| Crystal | Symmetry | Functional | Largest component of the Pockels tensor [pm/V] | max. electro-optic FOM (n³r) [pm/V] | Maximum n³r/ε with ε along the applied field [pm/V] | Refraction index |
|---|---|---|---|---|---|---|
| Zn4P6ON12 | I-43m | r2SCAN | 1.23 | 10.3 | 1.20 | 2.035 |